Crystal  Symmetry  Functional  Remark  Result
BaAg2SnTeS3  P1  r²SCAN+rVV10 and r²SCAN  signs depend on the cell's orientation  piezoelectric matrix element d21 (strain-charge form) 7.4 pC/N; piezoelectric matrix element d22 (strain-charge form) -18.3 pC/N; piezoelectric matrix element d23 (strain-charge form) 8.5 pC/N; piezoelectric matrix element d24 (strain-charge form) 0.3 pC/N; piezoelectric matrix element d25 (strain-charge form) 14.0 pC/N; piezoelectric matrix element d26 (strain-charge form) 23.3 pC/N
cubic zirconium oxysulfide  -  r²SCAN  signs depend on the cell's orientation  piezoelectric matrix element d14 (strain-charge form) -9.4 pC/N
P2TeSe6  R3  r²SCAN+rVV10 and r²SCAN  signs depend on the cell's orientation  piezoelectric matrix element d11 (strain-charge form) -3.8 pC/N; piezoelectric matrix element d14 (strain-charge form) 52.0 pC/N; piezoelectric matrix element d15 (strain-charge form) -19.5 pC/N; piezoelectric matrix element d22 (strain-charge form) 22.8 pC/N; piezoelectric matrix element d31 (strain-charge form) 0.5 pC/N; piezoelectric matrix element d33 (strain-charge form) -4.7 pC/N
hexagonal samarium phosphate  -  r²SCAN  signs depend on the cell's orientation  piezoelectric matrix element d14 (strain-charge form) 0.9 pC/N
Ga7AlSb8  F-43m  r²SCAN+rVV10 and r²SCAN  signs depend on the cell's orientation  piezoelectric matrix element d14 (strain-charge form) 4.6 pC/N
liberite (lithium beryllium silicate)  -  r²SCAN  signs depend on the cell's orientation  piezoelectric matrix element d11 (strain-charge form) 4.2 pC/N; piezoelectric matrix element d12 (strain-charge form) -1.0 pC/N; piezoelectric matrix element d13 (strain-charge form) -3.0 pC/N; piezoelectric matrix element d15 (strain-charge form) 1.6 pC/N; piezoelectric matrix element d24 (strain-charge form) -1.6 pC/N; piezoelectric matrix element d26 (strain-charge form) -4.0 pC/N
K2NiF4-type SrLaCoO4  I4mm  r²SCAN+U  signs depend on the cell's orientation  piezoelectric matrix element d15 (strain-charge form) 2.0 pC/N; piezoelectric matrix element d31 (strain-charge form) 2.0 pC/N; piezoelectric matrix element d33 (strain-charge form) -5.0 pC/N
Si3As4  P-43m  r²SCAN  signs depend on the cell's orientation  piezoelectric matrix element d14 (strain-charge form) 4.1 pC/N
lanthanum indate  P63cm  r²SCAN  signs depend on the cell's orientation  piezoelectric matrix element d15 (strain-charge form) 0.3 pC/N; piezoelectric matrix element d31 (strain-charge form) -1.3 pC/N; piezoelectric matrix element d33 (strain-charge form) 2.7 pC/N
BaCu4TiO(PO4)4  P4212  r²SCAN and HSE06  signs depend on the cell's orientation  piezoelectric matrix element d14 (strain-charge form) 0.1 pC/N
hafnium titanate  P1  r²SCAN  signs depend on the cell's orientation  piezoelectric matrix element d31 (strain-charge form) -1.2 pC/N; piezoelectric matrix element d32 (strain-charge form) 1.5 pC/N; piezoelectric matrix element d33 (strain-charge form) 0.3 pC/N; piezoelectric matrix element d34 (strain-charge form) 14.7 pC/N; piezoelectric matrix element d35 (strain-charge form) 1.5 pC/N; piezoelectric matrix element d36 (strain-charge form) 2.6 pC/N
Au2SeS  Cm  r²SCAN+rVV10 and r²SCAN  signs depend on the cell's orientation  piezoelectric matrix element d11 (strain-charge form) -6.9 pC/N; piezoelectric matrix element d12 (strain-charge form) 1.0 pC/N; piezoelectric matrix element d13 (strain-charge form) -0.4 pC/N; piezoelectric matrix element d15 (strain-charge form) -7.3 pC/N; piezoelectric matrix element d24 (strain-charge form) -0.9 pC/N; piezoelectric matrix element d26 (strain-charge form) -27.4 pC/N
melilite-type Ba2MnGe2O7  -  r²SCAN+U and HSE06  signs depend on the cell's orientation  piezoelectric matrix element d14 (strain-charge form) 2.8 pC/N; piezoelectric matrix element d36 (strain-charge form) -2.1 pC/N
CrNbO4  I41md  r²SCAN+U and HSE06  signs depend on the cell's orientation  piezoelectric matrix element d15 (strain-charge form) -12.8 pC/N; piezoelectric matrix element d31 (strain-charge form) 1.1 pC/N; piezoelectric matrix element d33 (strain-charge form) -2.4 pC/N
SrCaP2  P-62m  r²SCAN+rVV10 and r²SCAN  signs depend on the cell's orientation  piezoelectric matrix element d11 (strain-charge form) -1.7 pC/N
SnV3O8  P1  PBEsol+U  signs depend on the cell's orientation  piezoelectric matrix element d11 (strain-charge form) -0.4 pC/N; piezoelectric matrix element d12 (strain-charge form) 2.1 pC/N; piezoelectric matrix element d13 (strain-charge form) 3.4 pC/N; piezoelectric matrix element d14 (strain-charge form) -1.2 pC/N; piezoelectric matrix element d15 (strain-charge form) -9.7 pC/N; piezoelectric matrix element d16 (strain-charge form) 2.6 pC/N
LaZnAl11O19  P63mc  r²SCAN  signs depend on the cell's orientation  piezoelectric matrix element d15 (strain-charge form) 0.5 pC/N; piezoelectric matrix element d31 (strain-charge form) 0.4 pC/N; piezoelectric matrix element d33 (strain-charge form) -1.8 pC/N
chalcopyrite MgSnP2  -  r²SCAN  signs depend on the cell's orientation  piezoelectric matrix element d14 (strain-charge form) 2.8 pC/N; piezoelectric matrix element d36 (strain-charge form) 3.3 pC/N
SrCl2·6H2O  P321  r²SCAN+rVV10 and r²SCAN  signs depend on the cell's orientation  piezoelectric matrix element d11 (strain-charge form) -0.4 pC/N; piezoelectric matrix element d14 (strain-charge form) 1.6 pC/N
CdAsP  I212121  r²SCAN  signs depend on the cell's orientation  piezoelectric matrix element d14 (strain-charge form) 2.3 pC/N; piezoelectric matrix element d25 (strain-charge form) -3.1 pC/N; piezoelectric matrix element d36 (strain-charge form) 13.7 pC/N
ZnInAlTeSe3  P1  r²SCAN+rVV10 and r²SCAN  signs depend on the cell's orientation  piezoelectric matrix element d11 (strain-charge form) -1.3 pC/N; piezoelectric matrix element d12 (strain-charge form) 0.2 pC/N; piezoelectric matrix element d13 (strain-charge form) 0.8 pC/N; piezoelectric matrix element d14 (strain-charge form) 4.7 pC/N; piezoelectric matrix element d15 (strain-charge form) 1.3 pC/N; piezoelectric matrix element d16 (strain-charge form) -0.2 pC/N
GaSi3C3N  Pm  r²SCAN  signs depend on the cell's orientation  piezoelectric matrix element d11 (strain-charge form) 0.9 pC/N; piezoelectric matrix element d12 (strain-charge form) -0.3 pC/N; piezoelectric matrix element d13 (strain-charge form) -0.4 pC/N; piezoelectric matrix element d15 (strain-charge form) -0.3 pC/N; piezoelectric matrix element d24 (strain-charge form) 0.3 pC/N; piezoelectric matrix element d26 (strain-charge form) -0.4 pC/N
ScSnTaO6  P42nm  r²SCAN  signs depend on the cell's orientation  piezoelectric matrix element d15 (strain-charge form) 2.3 pC/N; piezoelectric matrix element d31 (strain-charge form) 1.1 pC/N; piezoelectric matrix element d33 (strain-charge form) -0.5 pC/N
InGaCrF6  C2  r²SCAN+U and HSE06  signs depend on the cell's orientation  piezoelectric matrix element d34 (strain-charge form) 11.5 pC/N; piezoelectric matrix element d36 (strain-charge form) 11.5 pC/N